formula; space group; system; method; θCW (magnetic force theorem) [K]; force-theorem magnon bandwidth [meV]; spin-wave stiffness constant (magnetic force theorem) [meV Å²]
MnCuGe; F4̄3m, No. 216; transition: Curie; PBE force theorem; 931; 156; 532